Calculated properties

Within PBEsol+DMFT, V3MoSi2 (Fmm2) (on the lattice of Ta3MoSi2) is found to have a Sommerfeld coefficient of 30.516 mJ/(mol K²).